Simulation summary

lithium oxide (Li2O2) (C2/m, monoclinic) by r²SCAN -> unit cell volume (8 atoms) 70.24 Å³
intermetallic NiCu2Al2 (R3m, rhombohedral) by SevenNet-l3i5 (machine-learned potential) -> cell volume V (hexagonal axes) 191.8 Å³, number of atoms in the cell 15, volume per atom 12.78 Å³
calcium tantalum oxide (Ca4Ta6O19) (I23, cubic) by HSE06 -> volume of the unit cell (Z = 2) 796.9 Å³
ClInO (Pmmn, orthorhombic) by r2SCAN+D3(BJ) -> cell volume V (Z = 2) 116.9 Å³, volume per atom 19.48 Å³
Hg3ZnSe2Te2 (R3m) by r²SCAN -> unit-cell volume (hexagonal axes) 737.8 Å³, number of formula units Z 3
BrI3InKRb2 (Pm, monoclinic) by PBEsol -> volume of the conventional unit cell 344.2 Å³, number of atoms in the cell 8, volume per atom 43.03 Å³
Hg2ZnSe2Te (I-4m2) by revPBE0 -> unit-cell volume (Z = 2) 354.4 Å³
CuGe (Immm) by PBEsol -> unit cell volume 121.9 Å³, number of atoms in the cell 8